DFT results

We ran r2SCAN+SOC on TaFeNiRu (Pmmm) and found that its spin-only magnetisation is 0.58 T.

When CrSi (P213) is calculated with r2SCAN+SOC, the spin-only magnetisation is 0.28 T.

We ran r2SCAN+SOC on Co4Ga (I4/m) and found that its spin-only magnetisation is 1.37 T.

When Zn2FeV3O8 (R-3m) is calculated with r2SCAN+SOC, the spin-only magnetisation is 0.08 T.

We ran r2SCAN+SOC on MoCoNi4 (C2/m) and found that its spin-only magnetisation is 0.56 T.

We ran r2SCAN+SOC on Cs2CrCl2F4 (I4/mmm) and found that its spin-only magnetisation is 0.12 T.

We ran r2SCAN+SOC on Sc2CoRh (P4/mmm) and found that its spin-only magnetisation is 0.05 T.

We ran r2SCAN+SOC on MnPd15Sb4 (P4/mmm) and found that its spin-only magnetisation is 0.18 T.